Formula	Symmetry	Case	Functional	Result
Ba2MgPt3Sn4	P-4m2	-	r²SCAN	average QTAIM atomic volume of Ba 26.2 Å3; average QTAIM atomic volume of Mg 7.5 Å3; average QTAIM atomic volume of Pt 28.7 Å3; average QTAIM atomic volume of Sn 26.1 Å3
orthorhombic H1 Na1 O4 Si1 Zn1	P2_12_12_1, orthorhombic	hole-type charge carriers	r2SCAN with spin–orbit coupling	thermopower at 300 K for a doping level of 1e+18 cm⁻³ 701 μV K⁻¹; thermopower at 300 K for a doping level of 1e+19 cm⁻³ 504 μV K⁻¹; thermopower at 300 K for a doping level of 1e+20 cm⁻³ 312 μV K⁻¹; thermopower at 300 K for a doping level of 1e+21 cm⁻³ 144 μV K⁻¹
rhombohedral Al1 Ca4 In2	R-3m, rhombohedral	-	r²SCAN	zz component of the In electric-field-gradient tensor in its principal axis system -0.86 ×10²¹ V/m²; In-site field-gradient asymmetry parameter 0.00; magnitude of CQ(In) 16.1 MHz; highest In NQR frequency 2.69 MHz; zz component of the Al electric-field-gradient tensor in its principal axis system 0.13 ×10²¹ V/m²; Al-site field-gradient asymmetry parameter 0.00
tetragonal Ge1 Sc1 Te1	P4/nmm, tetragonal	-	r²SCAN	ε1 at 633 nm 3.7; dielectric loss factor ε″ at 633 nm wavelength 9.3